Calculated properties

Calculations on MnS₂ (manganese disulphide) (space group P6₃mc, #186) with HSE06 yield a calculated smallest direct gap of 0.94 eV.